Computed values

compound, space group, case, method, remark, M_tot per cell [μ_B], highest spin magnetic moment among all atomic sites [μ_B]
In4TeSeS2, "P3m1, #156", "neutral indium vacancy (VIn) (site 1 of 4), 32-site supercell", vdW-DF-C09, doubtful, 0.111, 0.048
thallium vanadium selenide (Tl3VSe4), "I-43m, #217", "phosphorus substituting for selenium (P(Se)), 1 out of 16", PBEsol, -, 1.001, 0.154
cesium lithium indium chloride (Cs2LiInCl6), "Fm-3m, #225", "neutral cesium vacancy (VCs), 30-site supercell", PBEsol, doubtful, 0.096, 0.013
Ge3Si3N8, "R3, #146", "gallium substituting for germanium (GaGe), 1 out of 6", PBE, -, 0.999, 0.102